Computed values

Compound, Symmetry, Case, Functional, Full width at half-maximum (FWHM) of the defect-related PL band at 300 K [eV], Huang-Rhys factor of the defect
Bi2Se3O10, C2/c, Ge_Bi center, "the study of a defect (r2SCAN, along one configuration coordinate)", 0.79, 36.3